Calculated properties

Calculations on FePt2 [I4/mmm] with r2SCAN meta-GGA yield a unit-cell volume (Z = 2) of 86.28 Å³.
Calculations on AgSn2Te4 [R-3m] with r2SCAN+rVV10 yield a unit-cell volume (hexagonal axes) of 619.5 Å³, a number of atoms in the cell of 21 and a volume per atom of 29.50 Å³.
Calculations on Fe3IrO6 [Ia-3] with HSE06 hybrid DFT yield a unit-cell volume of 839.2 Å³ and a number of atoms in the cell of 80.
With PET-OMat-S (machine-learned potential), we obtain for Cd2SeTe [R3m] a unit-cell volume (hexagonal axes) of 396.8 Å³ and a number of formula units Z of 3.
Calculations on Na3Mn2OsO6 [C2/m] with r2SCAN+U yield a unit-cell volume of 272.4 Å³ and a number of formula units Z of 2.
With DFT (PBEsol), we obtain for MnTe [Cmc21] a unit-cell volume (8 atoms) of 231.9 Å³.
Calculations on LiZn2AlS4 [I-42m] with r2SCAN meta-GGA yield a unit-cell volume of 313.1 Å³ and a number of atoms in the cell of 16.
With DFT (PBEsol), we obtain for ordered Ni4Zn2.5Hg0.5Ge [Cmmm] a unit-cell volume (32 atoms) of 388.1 Å³.
Calculations on BaIrCu2 [R-3m] with r2SCAN meta-GGA yield a unit-cell volume (hexagonal axes, 12 atoms) of 258.8 Å³.
Calculations on HgZn4TeS4 [P1] with r2SCAN meta-GGA yield a unit-cell volume of 222.7 Å³ and a number of formula units Z of 1.
With DFT-LDA, we obtain for SmPb2Sn [P4/mmm] a unit-cell volume (Z = 1) of 105.8 Å³.
Calculations on NaSbF6 [Fm-3m] with r2SCAN meta-GGA yield a unit-cell volume of 575.0 Å³, a number of atoms in the cell of 32 and a volume per atom of 17.97 Å³.
Calculations on 2H-AgAlO2 with r2SCAN meta-GGA yield a unit-cell volume of 87.98 Å³ and a number of formula units Z of 2.
With mBEEF, we obtain for YPd3P [I4mm] a unit-cell volume of 170.8 Å³, a number of formula units Z of 2 and a volume per atom of 17.08 Å³.
Calculations on Rh2O3(II)-type Al2O3 with DFT (PBEsol) yield a unit-cell volume (20 atoms) of 167.4 Å³ and a volume per atom of 8.371 Å³.
With rVV10, we obtain for VZr2S3Se3 [P3m1] a unit-cell volume of 206.2 Å³ and a number of formula units Z of 1.
With DFT (PBEsol), we obtain for CoCu [P2/m] a unit-cell volume (6 atoms) of 65.16 Å³.
With rVV10, we obtain for Ti2S3Se [P-3m1] a unit-cell volume of 243.6 Å³ and a number of formula units Z of 2.
With PET-OMAD-S (machine-learned potential), we obtain for HgTi3 [Pm-3m] a unit-cell volume of 67.68 Å³ and a number of formula units Z of 1.
With r2SCAN+D3(BJ), we obtain for TiSn2S6 [R-3] a unit-cell volume (hexagonal axes, 27 atoms) of 594.9 Å³.
With r2SCAN meta-GGA, we obtain for Mg3Cd3SSe5 [Cm] a unit-cell volume (24 atoms) of 645.6 Å³.
With DFT (PBEsol), we obtain for TaNbSi2C4 [P3m1] a unit-cell volume of 97.19 Å³ and a number of formula units Z of 1.
Calculations on PaNH2 [Fm-3m] with r2SCAN meta-GGA yield a unit-cell volume (Z = 4) of 139.5 Å³.
Calculations on PbMgSSe [R3m] with DFT (PBEsol) yield a unit-cell volume (hexagonal axes, Z = 3) of 274.4 Å³.